Simulation summary

We ran r2SCAN on Y₃ScRu₈ (R3m) and found that its Y 4d electron count per atom (filled states) is 2.1, its occupied Y 4d band centre relative to E_F is -2.24 eV, its Sc 3d electron count per atom (filled states) is 1.7, its occupied Sc 3d band centre relative to E_F is -1.94 eV, its Ru 4d electron count per atom (filled states) is 7.3 and its occupied Ru 4d band centre relative to E_F is -2.49 eV.